Simulation summary

optB88-vdW gives Bi2I4O13 (space group P212121) a cell volume of 1201 Å³, a number of formula units Z of 4 and a volume per atom of 15.80 Å³.
LDA gives Ag2S (space group Fm-3m) a unit-cell volume (12 atoms) of 218.0 Å³ and a volume per atom of 18.17 Å³.
PBEsol gives HgBaBi (space group P-6m2) a conventional cell volume of 105.3 Å³ and a number of atoms in the cell of 3.
r2SCAN gives rutile-type RhO2 a unit-cell volume of 62.40 Å³, a number of atoms in the cell of 6 and a volume per atom of 10.40 Å³.
PET-OMAD-S (machine-learned potential) predicts that Nb2ZrTiN4 (space group P3m1) has a unit-cell volume of 83.75 Å³, a number of formula units Z of 1 and a volume per atom of 10.47 Å³.
r2SCAN gives Ni2Co3Rh (space group Pm) a volume of the conventional unit cell of 67.81 Å³, a number of formula units Z of 1 and a volume per atom of 11.30 Å³.
SevenNet-l3i5 (machine-learned potential) gives Ga3AlO6 (space group R3) a volume of the conventional unit cell (hexagonal axes) of 291.4 Å³ and a number of formula units Z of 3.
MACE-MPA-0 (machine-learned potential) gives ordered Hf0.5Zr0.5O2 (space group P4/mmm) a volume of the unit cell of 66.98 Å³, a number of atoms in the cell of 6 and a volume per atom of 11.16 Å³.
PBE gives CdFe2Tb2 (space group P4/mbm) a unit cell volume of 209.1 Å³, a number of formula units Z of 2 and a volume per atom of 20.91 Å³.
r2SCAN gives Sn4RuBa (space group I4/mcm) a unit cell volume of 687.6 Å³ and a number of formula units Z of 4.
PBE predicts that RuLaLiH6 (space group F-43m) has a unit-cell volume (Z = 4) of 369.7 Å³ and a volume per atom of 10.27 Å³.
r2SCAN gives B33 PtHf (space group Cmcm) a unit cell volume of 149.3 Å³, a number of atoms in the cell of 8 and a volume per atom of 18.66 Å³.